formula  symmetry  method  result
CaYAgS3  No. 11  DFT (PBEsol)  volume of the unit cell 256.6 Å³; number of atoms in the cell 12
Ba2PdRhO6  C2/m  DFT (r2SCAN)  unit-cell volume 552.8 Å³; number of atoms in the cell 40